Computed values

compound & space group & functional & energy offset between the first and second valence bands [eV] \\
\hline
rhombohedral SrPtF6 & R-3 & DFT (r2SCAN) & 0.00 \\
orthorhombic CaC2O4 (calcium ethanedioate) & Pmna & DFT (r2SCAN) & 0.00 \\
triclinic C10H14LiN5O3 & P-1 & r2SCAN+rVV10 & 0.00 \\
tetragonal Fr2RbZrOF5 & I4mm & DFT (r2SCAN) & 0.00 \\